Computed values

calcium fluoride (CaF₂) (space group Fm-3m), sodium atom occupying a calcium lattice site
functional: HSE06
ε(1+/0) − E_v: 0.68 eV
E_c − ε(1+/0): 8.77 eV
ε(0/1-) − E_v: 1.20 eV
E_c − ε(0/1-): 8.25 eV

Ni₂NbBO₆ (space group Pnma)
functional: r2SCAN+U
maximum sphere-projected spin moment: 1.69 μB
average spin splitting within 1 eV below the valence band maximum: 0.011 eV
mean spin-splitting energy over the first 1 eV of the unoccupied bands: 0.008 eV
energy difference E_non-AM − E_AM between the most stable non-altermagnetic and altermagnetic orders: 1.5 meV per magnetic atom